DFT results

When monoclinic Pt3Pd7 [C2/m] is calculated with DFT (r2SCAN), the elastic constant C11 is 295 GPa, the elastic constant C12 is 187 GPa, the elastic constant C13 is 138 GPa, the elastic constant C22 is 252 GPa, the elastic constant C23 is 184 GPa and the elastic constant C33 is 285 GPa.
When SrNi2Pt [R-3m] is calculated with DFT (r2SCAN), the elastic constant C11 is 242 GPa, the elastic constant C12 is 103 GPa, the elastic constant C13 is 21.7 GPa, the elastic constant C33 is 128 GPa, the elastic constant C44 is 12.0 GPa and the elastic constant C14 is 6.0 GPa.
We ran r²SCAN+U on SrV4O10 [Cm] and found that its elastic constant C46 is 2.7 GPa.
We ran r²SCAN+rVV10 on monoclinic C4H9NO4S [Pc] and found that its elastic constant C46 is 4.0 GPa.
We ran r²SCAN+U on CaLaAgFeO6 [Pc] and found that its elastic constant C46 is -2.1 GPa.
We ran DFT (r2SCAN) on cubic IrV6As [Pm-3] and found that its elastic constant C11 is 405 GPa, its elastic constant C12 is 135 GPa and its elastic constant C44 is 94.5 GPa.
We ran DFT (r2SCAN) on SrCu(SeO3)2 [C2/c] and found that its elastic constant C44 is 44.0 GPa, its elastic constant C55 is 21.1 GPa, its elastic constant C66 is 15.6 GPa, its elastic constant C15 is -8.6 GPa, its elastic constant C25 is -10.5 GPa and its elastic constant C35 is -14.1 GPa.
We ran DFT (r2SCAN) on monoclinic Ni4MgCa5 [C2/m] and found that its elastic constant C46 is 10.6 GPa.
When tetragonal Ir2LaGeAs [P4/nmm] is calculated with DFT (r2SCAN), the elastic constant C11 is 256 GPa, the elastic constant C12 is 105 GPa, the elastic constant C13 is 123 GPa, the elastic constant C33 is 248 GPa, the elastic constant C44 is 71.8 GPa and the elastic constant C66 is 65.2 GPa.
We ran r²SCAN+rVV10 on rhombohedral GeSbTe3 [R3m] and found that its elastic constant C11 is 64.8 GPa, its elastic constant C12 is 36.7 GPa, its elastic constant C13 is 20.1 GPa, its elastic constant C33 is 35.7 GPa, its elastic constant C44 is 7.8 GPa and its elastic constant C14 is -3.0 GPa.
We ran DFT (r2SCAN) on triclinic Mn9NbTa2 [P1] and found that its elastic constant C44 is 87.9 GPa, its elastic constant C55 is 83.8 GPa, its elastic constant C66 is 108 GPa, its elastic constant C14 is 1.4 GPa, its elastic constant C15 is -0.6 GPa and its elastic constant C16 is -1.1 GPa.
When rhombohedral FeYF6 [R-3] is calculated with r²SCAN+U, the elastic constant C11 is 33.3 GPa, the elastic constant C12 is -22.2 GPa, the elastic constant C13 is 9.8 GPa, the elastic constant C33 is 55.8 GPa, the elastic constant C44 is 32.1 GPa and the elastic constant C14 is -16.7 GPa.
When CsCl-type KF is calculated with DFT (r2SCAN), the elastic constant C11 is 105 GPa, the elastic constant C12 is 11.5 GPa and the elastic constant C44 is 12.3 GPa.
We ran r²SCAN+rVV10 on tetragonal Ga2Se5 [I4/m] and found that its elastic constant C16 is -3.3 GPa.
When Co3AuN [Pm-3m] is calculated with DFT (r2SCAN), the elastic constant C11 is 356 GPa, the elastic constant C12 is 140 GPa and the elastic constant C44 is 84.5 GPa.
We ran r²SCAN+U on Ba3MgU2O9 [P-3m1] and found that its elastic constant C11 is 198 GPa, its elastic constant C12 is 77.3 GPa, its elastic constant C13 is 76.1 GPa, its elastic constant C33 is 203 GPa, its elastic constant C44 is 59.9 GPa and its elastic constant C14 is 3.2 GPa.
When monoclinic AuPdTeO6 [C2/c] is calculated with DFT (r2SCAN), the elastic constant C46 is 7.9 GPa.
We ran DFT (r2SCAN) on tetragonal Al5Rh [I4/mcm] and found that its elastic constant C11 is 178 GPa, its elastic constant C12 is 53.6 GPa, its elastic constant C13 is 75.2 GPa, its elastic constant C33 is 260 GPa, its elastic constant C44 is 32.2 GPa and its elastic constant C66 is 58.1 GPa.
When monoclinic YBa2S3 [C2/m] is calculated with r²SCAN+rVV10, the elastic constant C44 is 48.6 GPa, the elastic constant C55 is 48.9 GPa, the elastic constant C66 is 36.9 GPa, the elastic constant C15 is -18.1 GPa, the elastic constant C25 is 18.9 GPa and the elastic constant C35 is 0.6 GPa.
We ran DFT (r2SCAN) on Nb3Mn2Al3 [Immm] and found that its elastic constant C11 is 170 GPa, its elastic constant C12 is 101 GPa, its elastic constant C13 is 106 GPa, its elastic constant C22 is 171 GPa, its elastic constant C23 is 125 GPa and its elastic constant C33 is 124 GPa.
When rhombohedral Al4CdSb4S [R3m] is calculated with r²SCAN+rVV10 and r²SCAN, the elastic constant C11 is 102 GPa, the elastic constant C12 is 36.9 GPa, the elastic constant C13 is 32.0 GPa, the elastic constant C33 is 109 GPa, the elastic constant C44 is 24.6 GPa and the elastic constant C14 is -8.7 GPa.
When tetragonal PtY5S4 [I4/mmm] is calculated with DFT (r2SCAN), the elastic constant C11 is 156 GPa, the elastic constant C12 is 95.9 GPa, the elastic constant C13 is 41.9 GPa, the elastic constant C33 is 142 GPa, the elastic constant C44 is 34.5 GPa and the elastic constant C66 is 90.5 GPa.
When Fe7O8 [P-1] is calculated with r²SCAN+U, the elastic constant C44 is 63.1 GPa, the elastic constant C55 is 73.2 GPa, the elastic constant C66 is 71.5 GPa, the elastic constant C14 is 6.1 GPa, the elastic constant C15 is 9.4 GPa and the elastic constant C16 is -5.6 GPa.
We ran DFT (r2SCAN) on Ta4WMo [P4/mmm] and found that its elastic constant C11 is 348 GPa, its elastic constant C12 is 169 GPa, its elastic constant C13 is 170 GPa, its elastic constant C33 is 339 GPa, its elastic constant C44 is 45.1 GPa and its elastic constant C66 is 43.8 GPa.